RbNa2P (#59) by AFQMC on cohesion (with the RPA's size correction) -> auxiliary-field QMC cohesive energy E_coh 1.99 eV/atom, correlation share of E_coh 53.2 %
HgCdTe2 (#31), Te_i by r2SCAN+rVV10 with HSE06 band edges (remark: further charges may be stable) -> ZPL of the conduction-band-to-defect transition (initial charge state +2) 0.52 eV, reorganization energy for electron capture by the q = +2 defect 0.70 eV, mean phonon energy ħω for electron capture at q = +2 10 meV, lower bound to the Huang-Rhys S factor for electron capture at a centre in charge state +2 70.7, classical barrier for electron capture by multiphonon emission at a center of charge +2 0.01 eV
Y3GaSi (#65) by r2SCAN meta-GGA -> intraband plasma frequency 1.63 eV, RMS Fermi velocity 2.70 ×10⁵ m/s, ρ_0λ product 52.4 ×10⁻¹⁶ Ω m², minimum unscreened plasma frequency 1.37 eV, ω_p,max 1.97 eV, resistivity × MFP along the best axis 36.5 ×10⁻¹⁶ Ω m²
TiV3Sb2(PO4)6 (#1) by r2SCAN+U -> ΔE to next VB (same spin) 0.86 eV, energy distance to the opposite-spin VBM 2.58 eV
Zr2PdBe2 (P4/mbm) by r2SCAN meta-GGA -> DOS(E_F) 0.63 per eV per atom
RbPaAs2 (#166) by r2SCAN+rVV10 -> main component V_zz of the EFG tensor at Rb -5.90 ×10²¹ V/m², asymmetry parameter of the electric field gradient at Rb 0.00, Rb quadrupolar coupling constant C_Q (absolute value) 19.1 MHz, highest nuclear quadrupole resonance frequency of rubidium 9.53 MHz, main component V_zz of the EFG tensor at Pa 23.4 ×10²¹ V/m², asymmetry parameter of the electric field gradient at Pa 0.00
InP (001) covered by TaC by r2SCAN meta-GGA -> specific interface energy γ_i 1.09 J/m²
Sn2O(SO4) (ditin(II) oxide sulfate) (#114), Cu_i by r2SCAN with HSE06 band edges (remark: further charges may be stable) -> (+2/+1) charge transition level above the VBM 1.05 eV, (+2/+1) charge transition level below the CBM 3.54 eV, (+1/−1) charge transition level above the VBM 2.99 eV, (+1/−1) charge transition level below the CBM 1.60 eV